{"formula": "FeSbO3", "sg": "Pnma", "xc": "r²SCAN+U", "unit-cell volume [Å³]": 235.6, "number of formula units Z": 4}
{"formula": "PtHfS4", "sg": "C2/m", "xc": "rev-vdW-DF2", "unit-cell volume [Å³]": 248.5, "number of atoms in the cell": 12}
{"formula": "In3SbAs2", "sg": "I-4m2", "xc": "LDA", "unit-cell volume (Z = 2) [Å³]": 355.3, "volume per atom [Å³]": 29.60}
{"formula": "CuLaKTe4", "sg": "P4/nmm", "xc": "r²SCAN+rVV10", "unit-cell volume [Å³]": 419.2, "number of formula units Z": 2}
{"formula": "Ga2InAsTe3", "sg": "Cm", "xc": "r2SCAN", "unit-cell volume (14 atoms) [Å³]": 429.4}
{"formula": "Zn10PdNi", "sg": "Imm2", "xc": "PBEsol", "unit-cell volume [Å³]": 319.6, "number of atoms in the cell": 24}
{"formula": "zinc-blende SnGe", "xc": "GFN1-xTB (tight binding)", "unit-cell volume [Å³]": 226.3, "number of formula units Z": 4, "volume per atom [Å³]": 28.28}
{"formula": "Ga3Sc2La", "sg": "P4/mmm", "xc": "vdW-DF-cx", "unit-cell volume (6 atoms) [Å³]": 124.8}
{"formula": "NaSbBr2Cl2", "sg": "Pm", "xc": "PET-MAD-S 1.6+D3(BJ) (machine-learned potential)", "unit-cell volume (Z = 1) [Å³]": 175.0}
{"formula": "PdCo3Ge4", "sg": "C2/m", "xc": "r²SCAN+rVV10", "unit-cell volume (16 atoms) [Å³]": 216.8}
{"formula": "C18H12N2O", "sg": "Pc", "xc": "r²SCAN+rVV10", "unit-cell volume [Å³]": 618.4, "number of formula units Z": 2, "volume per atom [Å³]": 9.370}
{"formula": "BaB5O7N", "sg": "P21", "xc": "r2SCAN", "unit-cell volume [Å³]": 233.8, "number of formula units Z": 2, "volume per atom [Å³]": 8.350}
{"formula": "Zn2AuRu", "sg": "P4/mmm", "xc": "r2SCAN", "unit-cell volume (Z = 1) [Å³]": 57.60}
{"formula": "V2CrNbTa2C4", "sg": "Pm", "xc": "AM05", "unit-cell volume [Å³]": 111.3, "number of formula units Z": 1}
{"formula": "ZnAuCuZr", "sg": "F-43m", "xc": "AM05", "unit-cell volume (Z = 4) [Å³]": 255.4, "volume per atom [Å³]": 15.96}
{"formula": "GaSc5Y2N8", "sg": "P4/mmm", "xc": "r2SCAN", "unit-cell volume [Å³]": 193.1, "number of formula units Z": 1, "volume per atom [Å³]": 12.07}
{"formula": "NbSnSeTe3", "sg": "P3m1", "xc": "r²SCAN+rVV10", "unit-cell volume (Z = 1) [Å³]": 168.0}
{"formula": "Sn2ZrS4Te2", "sg": "P-3m1", "xc": "rev-vdW-DF2", "unit-cell volume (9 atoms) [Å³]": 232.2, "volume per atom [Å³]": 25.79}
{"formula": "GaV2", "sg": "I4/mmm", "xc": "HSE06", "unit-cell volume [Å³]": 81.74, "number of formula units Z": 2}
{"formula": "B6PN3Sb2", "sg": "P3m1", "xc": "PBEsol", "unit-cell volume [Å³]": 124.8, "number of atoms in the cell": 12, "volume per atom [Å³]": 10.40}
{"formula": "Mo3WCu8Te16", "sg": "P-4m2", "xc": "r²SCAN+rVV10", "unit-cell volume [Å³]": 773.4, "number of atoms in the cell": 28, "volume per atom [Å³]": 27.62}
{"formula": "GeSc2SeTe3", "sg": "Imm2", "xc": "MACE-MPA-0 (machine-learned potential)", "unit-cell volume [Å³]": 401.1, "number of atoms in the cell": 14}
{"formula": "Co4Sb4Te3S", "sg": "P1", "xc": "r2SCAN", "unit-cell volume [Å³]": 239.9, "number of formula units Z": 1, "volume per atom [Å³]": 20.00}
{"formula": "ZnMgO2", "sg": "Cm", "xc": "r2SCAN", "unit-cell volume (8 atoms) [Å³]": 94.59, "volume per atom [Å³]": 11.82}